First-principles data

HSE06+SOC gives holes in TiS2 [P63mc] a Seebeck coefficient at 600 K (doping 1e+18 per cm³) of 514 μV/K, a Seebeck coefficient at 600 K (doping 1e+19 per cm³) of 353 μV/K, a Seebeck coefficient at 600 K (doping 1e+20 per cm³) of 179 μV/K and a Seebeck coefficient at 600 K (doping 1e+21 per cm³) of 64 μV/K.

HSE06+SOC gives hole transport in monoclinic SiP₂O₇ [P2₁/c] (remark: The holes are so heavy that they may hop rather than move in bands, which the calculation assumes) a Seebeck coefficient at 600 K (doping 1e+18 per cm³) of 768 μV/K, a Seebeck coefficient at 600 K (doping 1e+19 per cm³) of 569 μV/K, a Seebeck coefficient at 600 K (doping 1e+20 per cm³) of 370 μV/K and a Seebeck coefficient at 600 K (doping 1e+21 per cm³) of 164 μV/K.

HSE06+SOC predicts that n-type carriers in SnTl₂F₆ [P3̄m1] has a Seebeck coefficient at 600 K (doping 1e+18 per cm³) of -575 μV/K, a Seebeck coefficient at 600 K (doping 1e+19 per cm³) of -378 μV/K, a Seebeck coefficient at 600 K (doping 1e+20 per cm³) of -191 μV/K and a Seebeck coefficient at 600 K (doping 1e+21 per cm³) of -63 μV/K.

r²SCAN+SOC predicts that hole transport in In₂HgCu₂S₅ [Cm] (remark: The undoped crystal's own electrons and holes change the coefficient by 10 μV/K or more up to 10¹⁹ per cm³ at 300 K, up to 10²⁰ at 600 K and up to 10²⁰ at 900 K, and the second set's often at heavier doping and lower temperature too. Those values, of which some even have their sign reversed, hang on the gap, and on giving electrons and holes the same relaxation time. r2SCAN can close a real gap) has a Seebeck coefficient at 600 K (doping 1e+18 per cm³) of -50 μV/K, a Seebeck coefficient at 600 K (doping 1e+20 per cm³) of 157 μV/K and a Seebeck coefficient at 600 K (doping 1e+21 per cm³) of 87 μV/K.

HSE06+SOC predicts that electrons in Ba3AlSb3 [Cmce] has a Seebeck coefficient at 600 K (doping 1e+18 per cm³) of -519 μV/K, a Seebeck coefficient at 600 K (doping 1e+19 per cm³) of -324 μV/K and a Seebeck coefficient at 600 K (doping 1e+20 per cm³) of -154 μV/K.

r²SCAN+SOC predicts that n-type carriers in BaS₂ [C2/c] has a Seebeck coefficient at 600 K (doping 1e+18 per cm³) of -744 μV/K, a Seebeck coefficient at 600 K (doping 1e+19 per cm³) of -546 μV/K, a Seebeck coefficient at 600 K (doping 1e+20 per cm³) of -348 μV/K and a Seebeck coefficient at 600 K (doping 1e+21 per cm³) of -147 μV/K.

r²SCAN+SOC gives hole transport in WCa₃O₆ [C2/m] (remark: The holes are so heavy that they may hop rather than move in bands, which the calculation assumes) a Seebeck coefficient at 600 K (doping 1e+18 per cm³) of 865 μV/K, a Seebeck coefficient at 600 K (doping 1e+19 per cm³) of 666 μV/K, a Seebeck coefficient at 600 K (doping 1e+20 per cm³) of 468 μV/K and a Seebeck coefficient at 600 K (doping 1e+21 per cm³) of 269 μV/K.

r²SCAN+SOC gives hole transport in BeCN₂ [I4̄2d] a Seebeck coefficient at 600 K (doping 1e+18 per cm³) of 774 μV/K, a Seebeck coefficient at 600 K (doping 1e+19 per cm³) of 576 μV/K, a Seebeck coefficient at 600 K (doping 1e+20 per cm³) of 378 μV/K and a Seebeck coefficient at 600 K (doping 1e+21 per cm³) of 187 μV/K.

r²SCAN+SOC predicts that hole transport in NbOI₃ [C2] (remark: The undoped crystal's own electrons and holes change the coefficient by 10 μV/K or more up to 10¹⁹ per cm³ at 900 K, and the second set's often at heavier doping and lower temperature too. Those values hang on the gap, and on giving electrons and holes the same relaxation time. r2SCAN usually makes a gap too narrow. HSE06 gives these bands a gap of 1.42 eV) has a Seebeck coefficient at 600 K (doping 1e+18 per cm³) of 666 μV/K, a Seebeck coefficient at 600 K (doping 1e+19 per cm³) of 469 μV/K, a Seebeck coefficient at 600 K (doping 1e+20 per cm³) of 271 μV/K and a Seebeck coefficient at 600 K (doping 1e+21 per cm³) of 74 μV/K.

r²SCAN+SOC predicts that electrons in BaMgSe2 [Cmcm] has a Seebeck coefficient at 600 K (doping 1e+18 per cm³) of -490 μV/K, a Seebeck coefficient at 600 K (doping 1e+19 per cm³) of -295 μV/K and a Seebeck coefficient at 600 K (doping 1e+20 per cm³) of -122 μV/K.

HSE06+SOC predicts that n-type carriers in BiYO₄ [P2/c] has a Seebeck coefficient at 600 K (doping 1e+18 per cm³) of -475 μV/K, a Seebeck coefficient at 600 K (doping 1e+19 per cm³) of -281 μV/K and a Seebeck coefficient at 600 K (doping 1e+20 per cm³) of -113 μV/K.

HSE06+SOC gives hole transport in BiAgSeS [P6₃mc] a Seebeck coefficient at 600 K (doping 1e+18 per cm³) of 770 μV/K, a Seebeck coefficient at 600 K (doping 1e+19 per cm³) of 580 μV/K, a Seebeck coefficient at 600 K (doping 1e+20 per cm³) of 382 μV/K and a Seebeck coefficient at 600 K (doping 1e+21 per cm³) of 192 μV/K.